Computed values

With r2SCAN meta-GGA, we obtain for CoCr2Se4 [C2/m] (at 300 K) a lattice thermal conductivity within one 100 nm grain (a) of 1.9 W/(m K), a lattice thermal conductivity within one 100 nm grain (b) of 3.1 W/(m K) and a lattice thermal conductivity within one 100 nm grain (c) of 2.8 W/(m K).
With r2SCAN+rVV10, we obtain for barium thiosilicate (Ba2SiS4) [P2_1/m, monoclinic] (at 600 K) a lattice thermal conductivity within one 100 nm grain (a) of 0.55 W/(m K), a lattice thermal conductivity within one 100 nm grain (b) of 0.68 W/(m K) and a lattice thermal conductivity within one 100 nm grain (c) of 0.66 W/(m K).
Calculations on Ni3Tl2Se4 [Fmmm, orthorhombic] (at 300 K) with r2SCAN meta-GGA yield a lattice thermal conductivity within one 100 nm grain (a) of 0.82 W/(m K), a lattice thermal conductivity within one 100 nm grain (b) of 0.82 W/(m K) and a lattice thermal conductivity within one 100 nm grain (c) of 0.17 W/(m K).
Calculations on gadolinium niobate (GdNbO4) [P2/c, monoclinic] (at 300 K) with r2SCAN meta-GGA yield a lattice thermal conductivity within one 100 nm grain (a) of 4.4 W/(m K), a lattice thermal conductivity within one 100 nm grain (b) of 4.0 W/(m K) and a lattice thermal conductivity within one 100 nm grain (c) of 5.0 W/(m K).
With r2SCAN meta-GGA, we obtain for BeSnAsP [I212121] (at 600 K) a lattice thermal conductivity within one 100 nm grain (a) of 4.8 W/(m K), a lattice thermal conductivity within one 100 nm grain (b) of 5.1 W/(m K) and a lattice thermal conductivity within one 100 nm grain (c) of 4.1 W/(m K).
With r2SCAN meta-GGA, we obtain for AlMg14CuO16 [Pmmm, orthorhombic] (at 600 K) a lattice thermal conductivity within one 100 nm grain (a) of 5.1 W/(m K), a lattice thermal conductivity within one 100 nm grain (b) of 4.3 W/(m K) and a lattice thermal conductivity within one 100 nm grain (c) of 4.1 W/(m K).
With r2SCAN+rVV10, we obtain for Cd2Sn2SbAs3 [C2] (at 600 K) a lattice thermal conductivity within one 100 nm grain (a) of 1.3 W/(m K), a lattice thermal conductivity within one 100 nm grain (b) of 1.4 W/(m K) and a lattice thermal conductivity within one 100 nm grain (c) of 1.4 W/(m K).
Calculations on Ga2TeSeS [Cc, monoclinic] (at 600 K) with r2SCAN+rVV10 yield a lattice thermal conductivity within one 100 nm grain (a) of 1.4 W/(m K), a lattice thermal conductivity within one 100 nm grain (b) of 1.2 W/(m K) and a lattice thermal conductivity within one 100 nm grain (c) of 1.9 W/(m K).
Calculations on gadolinium oxytelluride (Gd2O2Te) [I4/mmm, tetragonal] (at 600 K) with r2SCAN meta-GGA yield a lattice thermal conductivity within one 100 nm grain (a) of 3.0 W/(m K), a lattice thermal conductivity within one 100 nm grain (b) of 3.0 W/(m K) and a lattice thermal conductivity within one 100 nm grain (c) of 0.74 W/(m K).
Calculations on Rh3BiO6 [Cmmm, orthorhombic] (at 600 K) with r2SCAN meta-GGA (remark: metallic, and in good metals electrons carry most of the heat; the lattice part leaves out scattering by electrons, so may be too high) yield a lattice thermal conductivity within one 100 nm grain (a) of 4.8 W/(m K), a lattice thermal conductivity within one 100 nm grain (b) of 4.9 W/(m K) and a lattice thermal conductivity within one 100 nm grain (c) of 6.0 W/(m K).
Calculations on InPO4·2H2O [P2_1/c, monoclinic] (at 300 K) with r2SCAN meta-GGA yield a lattice thermal conductivity within one 100 nm grain (a) of 1.8 W/(m K) and a lattice thermal conductivity within one 100 nm grain (c) of 1.8 W/(m K).
With r2SCAN meta-GGA, we obtain for α-Sr2CuB2O6 (at 600 K) a lattice thermal conductivity within one 100 nm grain (a) of 1.3 W/(m K), a lattice thermal conductivity within one 100 nm grain (b) of 1.8 W/(m K) and a lattice thermal conductivity within one 100 nm grain (c) of 1.7 W/(m K).